Computed values

HSE06 hybrid DFT predicts that MnB (Cmcm) has a density of states within about 0.4 eV of the Fermi level of 0.264 states/eV per atom, a spin polarisation near the Fermi level of -23.49 % and a largest spin moment on one atom of 3.197 μB. r²SCAN+rVV10+SOC gives Sb substituting for S (site 1 of 3) in Pt3TeS3Se2 (P3m1) (1 in 12) a density of states within about 0.4 eV of the Fermi level of 0.204 states/eV per atom. OFR2 gives a neutral vacancy on the iridium sublattice (V(Ir)) (4-fold site) in ScIr6Si4 (scandium iridium silicide) (P-6m2, #187) (calculated in a cell of 33 atoms) a density of states within about 0.4 eV of the Fermi level of 0.344 states/eV per atom. r²SCAN+SOC predicts that neutral carbon in an interstitial position (C(i)) in Y6AlSb2 (yttrium aluminum antimonide) (P-62m, #189) (calculated in a cell of 27 atoms) has a density of states within about 0.4 eV of the Fermi level of 1.076 states/eV per atom.